Simulation summary

| Formula | Space group | Case | Method | Remark | Result |
|---|---|---|---|---|---|
| ZrTi2CuN | P4/mmm | - | r2SCAN meta-GGA | - | bulk modulus 168 GPa |
| Pd₇CaSb₂ | #139 | - | r2SCAN meta-GGA | - | calculated band gap 0.00 eV |
| URbO₃F | #11 | - | r2SCAN shifted to the HSE06 gap + spin-orbit coupling | - | refractive index at long wavelengths 1.87; electronic permittivity 3.49; refractive index at 589 nm 1.92; birefringence at long wavelengths 0.086; birefringence at 589 nm 0.054; Abbe number 20 |
| TeBr | #12 | - | r2SCAN+rVV10 | - | calculated smallest direct gap 1.167 eV |
| MoAlBa₂O₆ | #139 | - | r2SCAN+U | without LO-TO splitting | highest zone-center phonon 762 cm⁻¹ |
| BaNd2CuO5 | P4/mbm | - | PBE+D3 | 4f levels left out | calculated least direct gap 0.98 eV |
| palmierite-type Ba3Nb2O8 | R-3m | -0.8% biaxial strain in the (0001) plane | r2SCAN meta-GGA | - | lowest optical phonon at the zone centre (negative if imaginary) -44.54 cm⁻¹; mean electronic relative permittivity 3.583; long-wavelength refractive index (mean over directions) 1.893; birefringence (extraordinary less ordinary index) 0.030 |
| RbBaMnO4 | Pnma | (210) surface, ending in O over O | r2SCAN+U | - | moment within spheres of topmost atoms (Mn) 1.53 μB |